r²SCAN+U gives monoclinic Sr2NiWO6 [C2/m, #12] a ΔH_f of -2.63 eV per atom.